Calculations on InGa2TiP4 in P-42m with PET-OMat-S (machine-learned potential) yield a volume of the conventional unit cell of 181.5 Å³ and a number of formula units Z of 1.

With r2SCAN+rVV10, we obtain for chalcopyrite BeSnAs2 in I-42d a unit cell volume (16 atoms) of 352.0 Å³.

Calculations on Sn2NbSe3Te3 in P3m1 with optB88-vdW yield a unit cell volume of 251.3 Å³, a number of formula units Z of 1 and a volume per atom of 27.92 Å³.

Calculations on Sr4MgTi3O10 in Cm with PBEsol yield a cell volume V (Z = 2) of 511.2 Å³ and a volume per atom of 14.20 Å³.